Task: estimate the r²SCAN result for SrSn2 in C2/m.
Answer: DOS within ~0.4 eV of E_F 0.113 states/eV per atom

Q: What does r²SCAN give for AgTaWO6 in P-31c?
A: The bulk elastic modulus is 83 GPa.

Q: What does r²SCAN give for rubidium metavanadate in Pbcm (temp. 300 K)?
A: The C_V per unit volume is 1.86 MJ/(m³ K).

Q: What does r2SCAN+U give for 1T-Li2MnO2?
A: The phonon free energy at 50 K is 70 meV atom⁻¹, the phonon free energy at 100 K is 69 meV atom⁻¹, the phonon free energy at 200 K is 63 meV atom⁻¹, the phonon free energy at 298 K is 49 meV atom⁻¹, the phonon free energy at 600 K is -27 meV atom⁻¹ and the phonon free energy at 1000 K is -184 meV atom⁻¹.

Q: What does r²SCAN give for the (111) surface of CdZnP4 in C2221?
A: The surface formation energy is 0.7 J/m².

Q: What does r²SCAN give for Y3Au4Zn2 in Amm2?
A: The shear modulus μ is 30.2 GPa, the E is 82.3 GPa, the Poisson ratio is 0.36, the D_calc is 10.5 g cm⁻³, the bulk modulus B is 98.3 GPa and the universal elastic anisotropy (A_U) is 0.50.

Task: estimate the PET-OMAD-S+D3(BJ) (machine-learned potential) result for CaZnBiH in P3m1.
Answer: second-order elastic constant C44 32.89 GPa, maximum phonon frequency at Γ (simulation cell) 1358 cm^-1, Poisson's ratio (Voigt–Reuss–Hill average) 0.273, longitudinal sound speed in the polycrystalline material 3.528 km s⁻¹, transverse sound velocity v_t of the polycrystalline aggregate 1.970 km s⁻¹ and elastic-constant Debye temperature T_D 245.1 K

Q: What does r²SCAN give for CaPd7 in Fm-3m?
A: The 11 component of the elastic stiffness tensor in Voigt notation is 176 GPa, the 12 component of the elastic stiffness tensor in Voigt notation is 131 GPa and the 44 component of the elastic stiffness tensor in Voigt notation is 61.3 GPa.

Task: estimate the r²SCAN result for a vacancy of O next to interstitial H in beta-Ga2O3 in C2/m (remark: the atom fills the vacancy; at or just beyond a band edge in HSE06).
Answer: (−/+) defect level above the top of the valence band 3.38 eV

Task: estimate the r2SCAN+rVV10 result for Tl3POS3 in P63.
Answer: ⟨V_Bader⟩(Tl) 33.1 Å³, ⟨V_Bader⟩(P) 7.9 Å³, ⟨V_Bader⟩(O) 15.9 Å³ and ⟨V_Bader⟩(S) 28.2 Å³

Q: What does r2SCAN+rVV10 give for melt-quenched amorphous Al–Mg–O (37.1 at.% Al, 3.7 at.% Mg and 59.3 at.% O) (remark: a learned potential made the glass)?
A: The material density is 3.17 g cm⁻³.

Q: What does r²SCAN give for Sc2ZnAl5 in Pbam?
A: The shear modulus μ is 78.9 GPa, the E is 185 GPa, the Poisson ratio is 0.17, the D_calc is 3.56 g cm⁻³, the bulk modulus B is 92.9 GPa and the universal elastic anisotropy (A_U) is 0.03.

Q: What does r2SCAN+rVV10 with HSE06 band edges give for a Fm-3m CaO(100)/R3c LiNbO3(11-20) heterostructure?
A: The ΔE_v (CaO relative to LiNbO3) is 1.63 eV and the ΔE_c (CaO relative to LiNbO3) is 1.90 eV.

Task: estimate the r2SCAN, harmonic result for MnPtAsO6 in P-31c.
Answer: r2SCAN wavenumber of the lowest Γ-point optical phonon (negative when imaginary) 72 cm^-1, r2SCAN maximum zone-center phonon frequency without the nonanalytic correction 678 cm^-1, DFT (r2SCAN) frequency of the lowest-lying period-doubling lattice mode (imaginary taken as negative) 42 cm^-1, frequency of the most unstable phonon mode from r2SCAN (negative, or 0 if all modes are stable) 0 cm^-1, max. phonon freq. (r2SCAN) 689 cm^-1 and ⟨ω_ph⟩ (r2SCAN) 414 cm^-1

Q: What does r²SCAN give for Ba2PtF6 in Cmce?
A: The energy above hull (E_hull) is 72 meV atom⁻¹, the cohesive energy of the solid is 4.88 eV/atom, the D_calc is 5.85 g cm⁻³ and the SOC-corrected formation energy is -3.208 eV/atom.

Task: estimate the r2SCAN with HSE06 band edges result for interstitial H in monazite-type BiPO4 in P21/c (in the growth that favours it most).
Answer: defect formation energy ΔH_D,q (q = +1, E_F = E_V) -2.24 eV and defect formation energy ΔH_D,q (q = -1, E_F = E_V) 6.39 eV

Q: What does r2SCAN+D4 give for CeAl2 in Fd-3m?
A: The net spin moment is 0.4 μB per atom.

Q: What does r2SCAN+rVV10 give for P4/nmm BiOF(001) on Ia-3 Lu2O3(100)?
A: The work of separation is 1.01 J/m², the shortest interatomic distance across the interface is 2.14 angstrom and the interface dipole barrier is -0.301 eV.

Q: What does HSE give for Li2UTi2Se6 in C2/m?
A: The computed E_g^dir is 1.02 eV.

Q: What does HSE06+SOC give for electron transport in barium metasilicate in C2/c?
A: The maximum PF/τ at room temperature is 2.8 ×10¹⁰ W/(m K² s), the maximum PF/τ at 600 K is 7.9 ×10¹⁰ W/(m K² s) and the maximum PF/τ at 900 K is 14 ×10¹⁰ W/(m K² s).

Task: estimate the r2SCAN+U result for Mn2P5O16 in P2/c.
Answer: energy above hull (E_hull) 14 meV atom⁻¹ and D_calc 2.82 g cm⁻³

Task: estimate the r2SCAN+rVV10 result for a 2D sheet of tin disulfide in R-3m (2-layer slab).
Answer: cleavage energy E_cl 0.3 J/m²

Task: estimate the r²SCAN result for Zr2TaIr3 in Immm.
Answer: shear modulus μ 81.0 GPa, E 217 GPa, Poisson ratio 0.34, D_calc 14.6 g cm⁻³, bulk modulus B 222 GPa and universal elastic anisotropy (A_U) 0.61

Task: estimate the HSE result for Cs2NaMg2H7 in I4/mmm.
Answer: computed E_g^dir 4.05 eV and computed E_g (with SOC) 4.04 eV

Q: What does r2SCAN+rVV10 give for Zn9Ga4Te11 in Pm?
A: The computed E_g is 0.4 eV.

Q: What does r²SCAN give for Ba2Cu2ThS5 in C2/m?
A: The electronic dielectric constant is 6.28, the vibrational part of the static dielectric constant is 7.61, the refractive index is 2.51, the birefringence is 0.195, the optical reflectivity at photon energies below E_g is 0.184 and the electronic polarizability is 36.6 Å³ per formula unit.

Q: What does HSE06+BSE give for CaTiCl6 in R-3m?
A: The binding energy of the lowest Q = 0 exciton is 2.805 eV and the optical gap (lowest bright exciton) is 1.484 eV.

Task: estimate the GGA-PBEsol result for Au2HfSSe2 in C2/m.
Answer: optical absorption threshold at 10 per micron 1.381 eV, R at 589 nm 40.51 %, 589 nm refractive index 3.746, extinction coefficient at 589 nm 1.632, 193 nm refractive index 2.000 and extinction coefficient at 193 nm 1.746

Task: estimate the r2SCAN+U result for Mn12O7F17 in P1.
Answer: shortest Mn–O bond length 1.87 angstrom and shortest Mn–F bond length 1.95 angstrom

Q: What does r2SCAN+rVV10 give for K3Y3ZrS8 in R-3m?
A: The electron DOS mass m_de is 0.79 m₀, the N_c at room temperature is 1.8e+19 per cm³, the splitting between the lowest and second-lowest conduction bands is 0.16 eV, the hole effective mass is 0.89 m₀, the hole density-of-states effective mass is 2.0 m₀ and the N_V (300 K) is 7.3e+19 per cm³.

Q: What does r2SCAN and r2SCAN+rVV10 give for In2AlAsSe3 in Cm?
A: The low-frequency dielectric constant is 11.

Q: What does GGA-PBEsol give for MgGaAlSe2Te2 in C2?
A: The lowest q = 0 optical phonon frequency ν_opt (minus sign if imaginary) is 57.15 cm^-1, the mean high-frequency relative permittivity is 7.410 and the directionally averaged long-wavelength refractive index is 2.722.